Computed values

r²SCAN predicts that Rh$_{3}$Zr$_{2}$Mg [P4/mmm] has a distance to the convex hull of 44 meV per atom, a cohesive energy (E$_{coh}$) of 5.71 eV per atom, a density of states at the Fermi level of 0.52 per eV per atom, a Sommerfeld parameter γ from the bare DOS at E$_{F}$ of 7.32 mJ/(mol K²) and a crystal density of 8.43 g/cc. r²SCAN predicts that NbCr$_{3}$Na$_{3}$S$_{8}$ [R$\bar{3}$m] has a distance to the convex hull of 47 meV per atom, a cohesive energy (E$_{coh}$) of 4.13 eV per atom, a density of states at the Fermi level of 0.18 per eV per atom, a Sommerfeld parameter γ from the bare DOS at E$_{F}$ of 6.3 mJ/(mol K²) and a crystal density of 3.35 g/cc. PBEsol+DMFT predicts that Sr2CoIrIn4 [Amm2] has a Sommerfeld coefficient of 20.432 mJ/(mol K²). PBEsol+DMFT gives Ru5Pt2Ni [R-3m] a Sommerfeld coefficient of 53.456 mJ/(mol K²). r²SCAN+rVV10 gives amorphous Si$_{0.62}$Sr$_{0.32}$Al$_{0.06}$O$_{1.65}$ (remark: a learned potential made the glass) a vibrational contribution to the entropy at 300 K of 2.14 k_B per atom and a zero-point energy (ZPE) of 89.3 meV per atom. r²SCAN gives CuPd$_{6}$Ni [P4/mmm] a cohesive energy (E$_{coh}$) of 4.16 eV per atom, a density of states at the Fermi level of 1.06 per eV per atom, a Sommerfeld parameter γ from the bare DOS at E$_{F}$ of 20.08 mJ/(mol K²) and a crystal density of 11.2 g/cc. r²SCAN gives Hf2PdSi2 [Immm] a distance to the convex hull of 47 meV per atom, a cohesive energy (E$_{coh}$) of 6.12 eV per atom, a density of states at the Fermi level of 0.47 per eV per atom, a Sommerfeld parameter γ from the bare DOS at E$_{F}$ of 5.55 mJ/(mol K²), a crystal density of 10.47 g/cc and a ΔE$_{f}$ with SOC of -0.882 eV per atom. r²SCAN predicts that LaAg2Zn [C2/c] has a distance to the convex hull of 38 meV per atom, a cohesive energy (E$_{coh}$) of 3.05 eV per atom, a density of states at the Fermi level of 0.49 per eV per atom, a Sommerfeld parameter γ from the bare DOS at E$_{F}$ of 4.64 mJ/(mol K²) and a crystal density of 7.98 g/cc. r²SCAN predicts that Hf$_{2}$YBa$_{3}$O$_{9}$ [P$\bar{3}$m1] has a distance to the convex hull of 57 meV per atom, a cohesive energy (E$_{coh}$) of 6.66 eV per atom, a density of states at the Fermi level of 0.40 per eV per atom, a Sommerfeld parameter γ from the bare DOS at E$_{F}$ of 14.0 mJ/(mol K²), a crystal density of 7.18 g/cc and a ΔE$_{f}$ with SOC of -3.423 eV per atom. r²SCAN predicts that Cu$_{3}$YP$_{2}$ [C2/m] has a distance to the convex hull of 59 meV per atom, a cohesive energy (E$_{coh}$) of 4.41 eV per atom, a density of states at the Fermi level of 0.12 per eV per atom, a Sommerfeld parameter γ from the bare DOS at E$_{F}$ of 1.74 mJ/(mol K²) and a crystal density of 6.05 g/cc. r²SCAN+rVV10 predicts that amorphous Hf$_{0.89}$Al$_{0.11}$O$_{x}$ (remark: a learned potential made the glass) has a vibrational contribution to the entropy at 300 K of 2.39 k_B per atom and a zero-point energy (ZPE) of 69.5 meV per atom. r²SCAN gives ZnMgLa [P$\bar{6}$m2] a distance to the convex hull of 87 meV per atom, a cohesive energy (E$_{coh}$) of 2.57 eV per atom, a density of states at the Fermi level of 0.78 per eV per atom, a Sommerfeld parameter γ from the bare DOS at E$_{F}$ of 5.55 mJ/(mol K²) and a crystal density of 5.01 g/cc. PET-MAD, harmonic, at constant volume, on a structure that the potential relaxed and DFT didn't gives Ga$_{4}$Ge$_{3}$ [C2/m] a constant-volume heat capacity C$_{V}$ at 298 K (MLIP, harmonic approximation) of 165.2 J/(mol K). PBEsol+DMFT predicts that CuZnS$_{2}$ [P$\bar{4}$m2] has a Sommerfeld coefficient of 6.472 mJ/(mol K²). r²SCAN, harmonic predicts that V$_{2}$TiC$_{2}$ [R$\bar{3}$m] (element: C) has a first phonon band gap edge ratio from r2SCAN (upper/lower, 1 when there is no gap) of 1.34, a zero-point energy E$_{ZP}$ from r2SCAN phonons of 79.5 meV per atom, a r2SCAN vibrational entropy at 298 K of 70.0 J/(mol K), a carbon phonon band centre ω$_{av}$ (r2SCAN) of 627 cm⁻¹, a carbon mean force constant ⟨F⟩ calculated with r2SCAN of 285 N/m and a 1D u$_{rms}$(C) at 0 K (r2SCAN) of 0.0491 Å. r²SCAN gives FeSmC$_{2}$ [Amm2] a density of states at the Fermi level of 0.02 per eV per atom, a Sommerfeld parameter γ from the bare DOS at E$_{F}$ of 0.20 mJ/(mol K²), a crystal density of 7.30 g/cc and a total magnetic moment μ$_{tot}$ excluding 4f electrons of 0.00 μB per formula unit. r²SCAN predicts that Sc3Ru3SiSb2 [P-62m] has a distance to the convex hull of 0.0 meV per atom, a cohesive energy (E$_{coh}$) of 5.41 eV per atom, a density of states at the Fermi level of 0.28 per eV per atom, a Sommerfeld parameter γ from the bare DOS at E$_{F}$ of 6.03 mJ/(mol K²), a crystal density of 7.44 g/cc and a ΔE$_{f}$ with SOC of -0.884 eV per atom. r²SCAN+rVV10 gives NaK$_{2}$As$_{2}$ [C2/c] a distance to the convex hull of 79 meV per atom, a cohesive energy (E$_{coh}$) of 2.32 eV per atom, a density of states at the Fermi level of 0.38 per eV per atom, a Sommerfeld parameter γ from the bare DOS at E$_{F}$ of 4.50 mJ/(mol K²) and a crystal density of 2.72 g/cc. r²SCAN predicts that Ag7InF12 [R-3] has a distance to the convex hull of 79 meV per atom, a cohesive energy (E$_{coh}$) of 3.13 eV per atom, a density of states at the Fermi level of 0.39 per eV per atom, a Sommerfeld parameter γ from the bare DOS at E$_{F}$ of 18.4 mJ/(mol K²) and a crystal density of 6.04 g/cc. r²SCAN predicts that CuPd$_{4}$Y$_{2}$Sb$_{3}$ [P$\bar{4}$m2] has a distance to the convex hull of 124 meV per atom, a cohesive energy (E$_{coh}$) of 4.37 eV per atom, a density of states at the Fermi level of 0.46 per eV per atom, a Sommerfeld parameter γ from the bare DOS at E$_{F}$ of 10.7 mJ/(mol K²), a crystal density of 8.36 g/cc and a ΔE$_{f}$ with SOC of -0.751 eV per atom. r²SCAN predicts that potassium zirconium fluoride (K2ZrF6) [C2/c] has a 50 K vibrational entropy of 20.7 J/(mol K), a 100 K vibrational entropy of 70.2 J/(mol K), a 200 K vibrational entropy of 165.6 J/(mol K), a 298 K vibrational entropy of 238.5 J/(mol K), a 600 K vibrational entropy of 383.4 J/(mol K) and a 1000 K vibrational entropy of 495.0 J/(mol K). r²SCAN, harmonic, at constant volume predicts that distorted antiperovskite Ca$_{3}$AsN has a r2SCAN harmonic phonon heat capacity at 298 K of 112.0 J/(mol K). r²SCAN+rVV10 gives amorphous Ta$_{0.55}$Al$_{0.18}$Nb$_{0.16}$Hf$_{0.11}$O$_{2.26}$ (remark: a learned potential made the glass) a vibrational contribution to the entropy at 300 K of 2.31 k_B per atom and a zero-point energy (ZPE) of 74.6 meV per atom. r²SCAN gives Cu$_{3}$K$_{4}$Cl$_{10}$ [I4/mmm] a distance to the convex hull of 21 meV per atom, a cohesive energy (E$_{coh}$) of 3.10 eV per atom, a density of states at the Fermi level of 0.22 per eV per atom, a Sommerfeld parameter γ from the bare DOS at E$_{F}$ of 9.0 mJ/(mol K²) and a crystal density of 2.92 g/cc. PBEsol+DMFT gives Pd$_{8}$VNb [Cmmm] a Sommerfeld coefficient of 29.17 mJ/(mol K²). r²SCAN+rVV10 predicts that amorphous Te$_{0.79}$S$_{0.14}$Sb$_{0.07}$ (remark: a learned potential made the glass) has a vibrational contribution to the entropy at 300 K of 5.93 k_B per atom and a zero-point energy (ZPE) of 19.1 meV per atom. r²SCAN predicts that Ba3Sr6Ag [P21/m] has a distance to the convex hull of 69 meV per atom, a cohesive energy (E$_{coh}$) of 1.97 eV per atom, a density of states at the Fermi level of 0.79 per eV per atom, a Sommerfeld parameter γ from the bare DOS at E$_{F}$ of 18.7 mJ/(mol K²) and a crystal density of 3.20 g/cc. r²SCAN gives carlfriesite (CaTe$_{3}$O$_{8}$) a 50 K vibrational entropy of 17 J/(mol K), a 100 K vibrational entropy of 59 J/(mol K), a 200 K vibrational entropy of 152 J/(mol K), a 298 K vibrational entropy of 234 J/(mol K), a 600 K vibrational entropy of 414 J/(mol K) and a 1000 K vibrational entropy of 559 J/(mol K). r²SCAN predicts that CuTa [P4/nmm] has a distance to the convex hull of 62 meV per atom, a cohesive energy (E$_{coh}$) of 5.87 eV per atom, a density of states at the Fermi level of 0.78 per eV per atom, a Sommerfeld parameter γ from the bare DOS at E$_{F}$ of 3.66 mJ/(mol K²), a crystal density of 13.68 g/cc and a ΔE$_{f}$ with SOC of 0.056 eV per atom. r²SCAN gives CaCuSF [P4/nmm] a molar heat capacity at constant volume at 50 K of 23.2 J/(mol K), a molar heat capacity at constant volume at 100 K of 53.6 J/(mol K), a molar heat capacity at constant volume at 200 K of 82.0 J/(mol K), a molar heat capacity at constant volume at 298 K of 90.8 J/(mol K), a molar heat capacity at constant volume at 600 K of 97.6 J/(mol K) and a molar heat capacity at constant volume at 1000 K of 98.8 J/(mol K). r²SCAN predicts that La5Al9 [R-3m] has a distance to the convex hull of 18 meV per atom, a cohesive energy (E$_{coh}$) of 4.23 eV per atom, a density of states at the Fermi level of 0.67 per eV per atom, a Sommerfeld parameter γ from the bare DOS at E$_{F}$ of 22.1 mJ/(mol K²) and a crystal density of 4.71 g/cc. r²SCAN predicts that ordered Sr$_{0.5}$Ca$_{1.5}$Au [Pmc2$_{1}$] has a distance to the convex hull of 11 meV per atom, a cohesive energy (E$_{coh}$) of 3.11 eV per atom, a density of states at the Fermi level of 0.73 per eV per atom, a Sommerfeld parameter γ from the bare DOS at E$_{F}$ of 5.19 mJ/(mol K²), a crystal density of 5.53 g/cc and a ΔE$_{f}$ with SOC of -0.640 eV per atom.